Q: What does rev-vdW-DF2 give for H4K3Na in #221?
A: The magnetic moment per formula unit is 0.00 μB.

Q: What does r2SCAN+rVV10 give for CsKPa2Se6 in #155?
A: The magnetic moment per formula unit is 0.00 μB.

Task: estimate the DFT (r2SCAN) result for CuLiSb in #186.
Answer: magnetic moment per formula unit 0.00 μB

Task: estimate the r2SCAN+rVV10 result for La2N2S2Ti in #42.
Answer: magnetic moment per formula unit 0.00 μB

Task: estimate the HISS result for Co5Cr2Ir in #139 (remark: doubtful: the cell isn't fully relaxed; another spin order may be lower).
Answer: magnetic moment per formula unit 17.15 μB

Task: estimate the DFT (r2SCAN) result for AlFe2MnNb2 in #63 (remark: another spin order may be lower).
Answer: magnetic moment per formula unit 4.3 μB

Task: estimate the DFT (LDA) result for Bi4U3Y in #221 (remark: another spin order may be lower).
Answer: magnetic moment per formula unit 7.85 μB

Task: estimate the DFT (r2SCAN) result for Co2In4Sc5 in #55.
Answer: magnetic moment per formula unit 0.00 μB

Q: What does r2SCAN+rVV10 give for SbZr7 in #187?
A: The magnetic moment per formula unit is 0.00 μB.

Q: What does DFT-PBE give for Rb3TaTe4 in #36?
A: The magnetic moment per formula unit is 0.00 μB.

Task: estimate the SCAN+rVV10 result for Sc2RuCo3 in R-3m.
Answer: magnetic moment per formula unit 4.25 μB

Task: estimate the DFT-PBEsol result for InO2V in #166 (remark: another spin order may be lower).
Answer: magnetic moment per formula unit 1.63 μB

Q: What does DFT (r2SCAN) give for InMgO2 in #58?
A: The magnetic moment per formula unit is 0.00 μB.

Q: What does DFT (r2SCAN) give for Na2OSb2Sc2 in #139?
A: The magnetic moment per formula unit is 0.00 μB.

Task: estimate the r2SCAN+rVV10 result for Sr3Pa2PuAs6 in C2/m.
Answer: magnetic moment per formula unit 5.95 μB

Q: What does DFT (r2SCAN) give for LuNi7O12 in #204?
A: The magnetic moment per formula unit is 6.99 μB.